Calculated properties

compound & symmetry & case & measured & functional & remark & result \\
\hline
NaErS$_{2}$(10-11) on top of MoO$_{3}$(100) & - & - & - & r2SCAN+rVV10 & - & work of separation W$_{sep}$ 0.353 J/m^2; shortest film–substrate distance 2.19 Å; interfacial dipole -1.30 eV \\
monoclinic ZnSr$_{2}$SbN & P2$_{1}$/m, No. 11 & free carriers (electrons) & - & r2SCAN + spin-orbit coupling & The undoped crystal's own electrons and holes change the coefficient by 10 μV/K or more up to 10¹⁸ per cm³ at 600 K and up to 10¹⁹ at 900 K, and the second set's often at heavier doping and lower temperature too. Those values, of which some even have their sign reversed, hang on the gap, and on giving electrons and holes the same relaxation time. r2SCAN usually makes a gap too narrow. HSE06 gives these bands a gap of 1.00 eV & peak thermoelectric power factor per relaxation time at 300 K 14 ×10¹⁰ W/(m K² s); peak thermoelectric power factor per relaxation time at 600 K 31 ×10¹⁰ W/(m K² s); peak thermoelectric power factor per relaxation time at 900 K 43 ×10¹⁰ W/(m K² s) \\
orthorhombic hafnium tantalum carbide HfTa$_{2}$C$_{3}$ & Immm, No. 71 & - & - & r²SCAN & - & phonon cutoff energy 88 meV \\
Fe3Pd4 & C2/m & (100) surface, ending in Fe over Pd & - & r²SCAN & - & surface energy γ 1.96 J/m^2 \\
Mn2SeTe & Cm & - & - & LDA & - & largest local magnetic moment (spin contribution) 4.058 μB \\
hexagonal NiMg$_{2}$ & P6$_{2}$22, No. 180 & - & density = 3.46 g/cm³ (NiMg2 type) & r²SCAN & - & rigidity modulus 31.4 GPa; modulus of elasticity 81.9 GPa; Poisson's ratio 0.31; ρ 3.55 g/cm³; bulk modulus B 70.7 GPa; universal anisotropic index 0.53 \\
KPu4Cl12 & Im-3 & - & - & r2SCAN+rVV10 & - & abs(m$_{spin}$) on Pu (SOC) 4.75 μB; spin contribution to the total magnetic moment with SOC 20.42 μB per formula unit \\
tetragonal platinum indium silicide Pt$_{5}$InSi & P4/mmm, No. 123 & - & - & PBEsol + spin-orbit coupling & - & intraband plasma frequency Ω$_{p}$ 3.8 eV; v$_{F}$,rms 0.42 ×10⁶ m/s; logarithmic average phonon frequency ω$_{log}$ 11 meV; root-mean-square phonon energy ħω_2 weighted by electron–phonon coupling 15 meV; λ⟨(ħω)²⟩ 68 meV²; λ-weighted median phonon energy 10 meV \\
orthorhombic barium bismuth indium sulfide Ba$_{2}$BiInS$_{5}$ & Cmc2$_{1}$, No. 36 & temp. 300 K & - & r2SCAN+rVV10 & - & 50% quantile of the κ$_{L}$-weighted phonon frequency distribution 33 cm-1; 90% quantile of the κ$_{L}$-weighted phonon frequency distribution 97 cm-1 \\
HfVP & Pnma & (210) surface, ending in P over Hf & - & r²SCAN & - & P surface-atom displacement along the outward normal, referenced to the slab center 0.01 Å \\
CaSmHf3N5 & P63mc & - & - & r²SCAN & - & incompressibility 204 GPa \\
monoclinic Y$_{4}$PTeSe$_{2}$ & P2/m, No. 10 & - & - & MACE-MPA-0 (machine-learned potential) & - & incompressibility 70 GPa \\
tetragonal Fe-Rh compound Fe$_{2}$Rh & I4/mmm, No. 139 & - & - & r²SCAN & - & orbital-resolved DOS at E$_{F}$ for Fe 3d (eV⁻¹ per Fe atom) 0.54; orbital-resolved DOS at E$_{F}$ for Rh 4d (eV⁻¹ per Rh atom) 0.21 \\
orthorhombic Y-Co-Zn compound Y$_{6}$CoZn$_{5}$ & Immm, No. 71 & - & - & r²SCAN & - & minimum yttrium–cobalt bond distance d$_{min}$ 3.00 Å; minimum yttrium–zinc bond distance d$_{min}$ 3.04 Å \\
tetragonal sodium magnesium arsenide NaMgAs & P4/nmm, No. 129 & hole transport & - & HSE06 + spin-orbit coupling & - & thermopower at 900 K for a doping level of 1e+18 cm⁻³ 733 μV/K; thermopower at 900 K for a doping level of 1e+19 cm⁻³ 535 μV/K; thermopower at 900 K for a doping level of 1e+20 cm⁻³ 339 μV/K; thermopower at 900 K for a doping level of 1e+21 cm⁻³ 156 μV/K \\
triclinic vanadium molybdenum oxide V$_{2}$MoO$_{7}$ & P-1, No. 2 & - & - & r2SCAN+U+rVV10 & - & ρ 4.92 g/cm³; energy above the convex hull of competing phases 23 meV per atom \\
rhombohedral TaAg$_{3}$S$_{3}$Se & R3m, No. 160 & - & - & LDA & - & formation energy from the elements -0.48 eV/atom \\
trigonal MgSb$_{4}$Te$_{7}$ & P-3m1, No. 164 & - & - & r2SCAN+rVV10 & - & rms atomic displacement of magnesium per Cartesian direction at 0 K 0.066 Å; rms atomic displacement of antimony per Cartesian direction at 0 K 0.044 Å; rms atomic displacement of tellurium per Cartesian direction at 0 K 0.041 Å \\
Fe2TiO5 & Cmcm & (011) surface & - & r2SCAN+U & - & surface energy γ 0.91 J/m^2 \\
Na5Hf2F13 & C2/m & O on F's site, site 2d at 0 0.5 0.5 & - & r2SCAN with HSE06 band edges & - & no. of unpaired electrons for defect charge +1 2; no. of unpaired electrons for defect charge 0 1; no. of unpaired electrons for defect charge -1 0.00 \\
SrSnO$_{3}$(010) on top of CaSe(100) & - & - & - & r2SCAN+rVV10 & - & work of separation W$_{sep}$ 1.98 J/m^2; shortest film–substrate distance 2.38 Å; interfacial dipole -0.626 eV \\
VMn5Ga2 & I4/mmm & - & - & r²SCAN & - & magnetization 0.81 T; spin polarisation P(E$_{F}$) 1 % \\
rhombohedral La-Zn-Al compound La$_{2}$Zn$_{15}$Al$_{2}$ & R-3m, No. 166 & - & - & r²SCAN & - & absorption cross section per unit volume of a small sphere in water from 400 to 700 nm 8.7 μm²/μm³; absorption cross section per unit volume of a small sphere in water from 700 to 1350 nm 3.0 μm²/μm³ \\
cubic rubidium lead magnesium chloride Rb$_{2}$PbMgCl$_{6}$ & Fm-3m, No. 225 & - & - & HSE06 & - & calculated minimum direct band gap 5.13 eV; calculated band gap with SOC 4.26 eV; calculated direct band gap with SOC 4.66 eV \\